Calculated properties

formula	symmetry	case	theory	remark	result
Ca2YNbO6	P21/c	electrons	r²SCAN + SOC	-	peak τ-scaled power factor σS²/τ at 300 K 20 ×10¹⁰ W/(m K² s); peak τ-scaled power factor σS²/τ at 600 K 43 ×10¹⁰ W/(m K² s); peak τ-scaled power factor σS²/τ at 900 K 55 ×10¹⁰ W/(m K² s)
K2YF5	Pnma	holes	r²SCAN + SOC	The holes are so heavy that they may hop rather than move in bands, which the calculation assumes	peak τ-scaled power factor σS²/τ at 300 K 4.6 ×10¹⁰ W/(m K² s); peak τ-scaled power factor σS²/τ at 600 K 4.2 ×10¹⁰ W/(m K² s); peak τ-scaled power factor σS²/τ at 900 K 3.8 ×10¹⁰ W/(m K² s)
tetragonal Ag2CdSiSe4	#121	free holes	r²SCAN + SOC	The undoped crystal's own electrons and holes change the coefficient by 10 μV/K or more up to 10¹⁹ per cm³ at 900 K, and the second set's often at heavier doping and lower temperature too. Those values hang on the gap, and on giving electrons and holes the same relaxation time. r2SCAN usually makes a gap too narrow. HSE06 gives these bands a gap of 1.40 eV	peak τ-scaled power factor σS²/τ at 300 K 12 ×10¹⁰ W/(m K² s); peak τ-scaled power factor σS²/τ at 600 K 31 ×10¹⁰ W/(m K² s); peak τ-scaled power factor σS²/τ at 900 K 46 ×10¹⁰ W/(m K² s)
orthorhombic Sr2MgCrN4	#59	mobile electrons	r²SCAN + SOC	The undoped crystal's own electrons and holes change the coefficient by 10 μV/K or more up to 10¹⁸ per cm³ at 900 K, and the second set's often at heavier doping and lower temperature too. Those values hang on the gap, and on giving electrons and holes the same relaxation time. r2SCAN usually makes a gap too narrow. HSE06 gives these bands a gap of 1.97 eV	peak τ-scaled power factor σS²/τ at 300 K 8.5 ×10¹⁰ W/(m K² s); peak τ-scaled power factor σS²/τ at 600 K 17 ×10¹⁰ W/(m K² s); peak τ-scaled power factor σS²/τ at 900 K 24 ×10¹⁰ W/(m K² s)
orthorhombic MgZnPtO4	#74	mobile electrons	r²SCAN + SOC	-	(S²σ/τ)_max at T = 300 K subject to abs(S) ≥ 100 μV/K 11 ×10¹⁰ W/(m K² s)
monoclinic Ba2GaSbO	#11	mobile electrons	HSE06 + SOC	-	(S²σ/τ)_max at T = 300 K subject to abs(S) ≥ 100 μV/K 2.9 ×10¹⁰ W/(m K² s); (S²σ/τ)_max at T = 600 K subject to abs(S) ≥ 100 μV/K 8.7 ×10¹⁰ W/(m K² s); (S²σ/τ)_max at T = 900 K subject to abs(S) ≥ 100 μV/K 31 ×10¹⁰ W/(m K² s)
orthorhombic Ga2SnSe4	#66	mobile electrons	HSE06 + SOC	-	peak τ-scaled power factor σS²/τ at 300 K 15 ×10¹⁰ W/(m K² s); peak τ-scaled power factor σS²/τ at 600 K 38 ×10¹⁰ W/(m K² s); peak τ-scaled power factor σS²/τ at 900 K 52 ×10¹⁰ W/(m K² s)
orthorhombic GaGeF5	#71	free holes	r²SCAN + SOC	-	peak τ-scaled power factor σS²/τ at 300 K 16 ×10¹⁰ W/(m K² s); peak τ-scaled power factor σS²/τ at 600 K 31 ×10¹⁰ W/(m K² s); peak τ-scaled power factor σS²/τ at 900 K 40 ×10¹⁰ W/(m K² s)